Simulation summary

Co6Fe3GeMn2 (Immm) by PBEsol → unit-cell volume (Z = 2) 269.0 Å³
ordered Ba0.5Ca0.5S (P4/mmm) by PBE → cell volume (4 atoms) 115.8 Å³
Br4GaHg (P-1) by HSE06+D3(BJ) → unit cell volume (12 atoms) 365.2 Å³, volume per atom 30.43 Å³
C6H12Cl2HgN4S3 (P-1) by HSE06+D3 → cell volume V 685.7 Å³, number of atoms in the cell 56